Calculated properties

Q: What does DFT-r2SCAN give for Br<sub>6</sub>HgPd (C2/m)?
A: The E<sub>g</sub> (r2SCAN, no SOC) is 0.52 eV.

Q: What does DFT-r2SCAN give for CsI<sub>6</sub>LaLi<sub>2</sub> (R-3)?
A: The E<sub>g</sub> (r2SCAN, no SOC) is 3.61 eV.

Task: estimate the DFT-r2SCAN result for Gd2S3-type O<sub>3</sub>Sc<sub>2</sub>.
Answer: E<sub>g</sub> (r2SCAN, no SOC) 2.89 eV
In the lab, O3Sc2 (Ia-3) shows a band gap of 6.0 eV (approximate).

Q: What does DFT-r2SCAN give for Rb2Pb3Br8 (C2/m)?
A: The E<sub>g</sub> (r2SCAN, no SOC) is 3.45 eV.

Task: estimate the DFT-r2SCAN result for monoclinic Cr<sub>2</sub>K<sub>3</sub>NaO<sub>8</sub>.
Answer: E<sub>g</sub> (r2SCAN, no SOC) 3.29 eV

Q: What does DFT-r2SCAN give for Br<sub>6</sub>CdRb<sub>4</sub> (R-3c)?
A: The E<sub>g</sub> (r2SCAN, no SOC) is 3.92 eV.

Task: estimate the DFT-r2SCAN result for O<sub>3</sub>PtSe (P2<sub>1</sub>/m).
Answer: E<sub>g</sub> (r2SCAN, no SOC) 2.01 eV

Task: estimate the DFT-r2SCAN result for AgGeInO<sub>4</sub> (I-4).
Answer: E<sub>g</sub> (r2SCAN, no SOC) 1.02 eV